Y2Rh5Zn2Ga (space group P4/mbm) by r²SCAN => volume 16.2 Å³ per atom
Ca1 Ge2 Ru1 (space group No. 11) by r²SCAN => EFG Vzz (Ca) 0.27 ×10²¹ V/m², EFG asymmetry parameter η at the Ca site 0.71, absolute value of the nuclear quadrupole coupling constant of calcium 0.270 MHz, highest nuclear quadrupole resonance frequency of calcium 0.055 MHz, EFG Vzz (Ru) -3.26 ×10²¹ V/m², EFG asymmetry parameter η at the Ru site 0.73